| compound | space group | system | method | result |
|---|---|---|---|---|
| Cu₂Zn₀.₇₅Mn₀.₂₅SiSe₄ | Pmn2₁, orthorhombic | disordered solid solution | r²SCAN | mean sizes of spin moments in atomic spheres (Mn) 4.25 μB |
| Gd₂Si₀.₁₂₅Ge₀.₈₇₅O₅ | P2₁/c, monoclinic | disordered solid solution | r²SCAN | mean sizes of spin moments in atomic spheres (Gd) 6.86 μB |
| Mn₀.₂₅Fe₀.₇₅Pd | P4/mmm, tetragonal | disordered solid solution | r²SCAN | mean sizes of spin moments in atomic spheres (Fe) 3.28 μB; mean sizes of spin moments in atomic spheres (Mn) 4.03 μB; mean sizes of spin moments in atomic spheres (Pd) 0.37 μB |
| Zr₂Si₀.₅Co₀.₅ | I4/mcm, tetragonal | disordered solid solution | r²SCAN | mean sizes of spin moments in atomic spheres (Co) 1.00 μB |